Simulation summary

formula & symmetry & case & functional & remark & result \\
\hline
BaMg3N4Ti & Cm & Dy-on-Ba substitution & DFT-HSE06 & further charges may be stable; 4f levels left out & transition level above valence band (+1/0) 2.86 eV; transition level below conduction band (+1/0) 0.46 eV \\
AlCrRuTi & F-43m & - & DFT-r2SCAN & - & gap slope with pressure -7.0 meV/GPa; calculated gap slope with log volume 1.24 eV; calculated least direct gap slope with log volume -1.80 eV; log moment slope with log volume 0.85; hydrostatic bulk modulus 177 GPa \\
31.6In2O3-52.6ZnO-15.8SiO2 glass (mol%) & - & - & r²SCAN+rVV10 & a learned potential made the glass & density 5.887 g/cm³; Young's modulus 93.498 GPa; mean coordination of the cations 4.860; mean bond length 2.046 Å; formation energy -1.874 eV/atom \\
germanium-I & - & defect pair of In on a lattice site and interstitial O & DFT-HSE06 & - & binding energy (positive if they attract) (Fermi level at the valence band's top) -0.07 eV; binding energy (positive if they attract) (Fermi level at mid-gap) -0.07 eV; binding energy (positive if they attract) (Fermi level at the conduction band's bottom) -0.07 eV; binding energy (positive if they attract) (between neutral defects) -0.07 eV \\
InIrSe3 & P3 & 193Ir Mössbauer spectrum & DFT-r2SCAN & - & mean isomer shift against Ir metal -1.04 mm/s \\
AuPdSc2 & Fm-3m & - & DFT-r2SCAN & - & states at the Fermi level per eV per atom of its element (Sc 3d) 0.77; states at the Fermi level per eV per atom of its element (Pd 4d) 0.21; states at the Fermi level per eV per atom of its element (Au 5d) 0.11 \\
rhombohedral lanthanum oxyfluoride & R-3m & Mg-on-La substitution & r²SCAN with HSE06 band edges & further charges may be stable & emission width at 300 K (electron capture at charge 0) 0.75 eV \\
Cl6Li2ScTl & R-3 & - & r²SCAN+rVV10 & - & calculated least direct gap 4.11 eV; calculated band gap with spin-orbit coupling 3.80 eV \\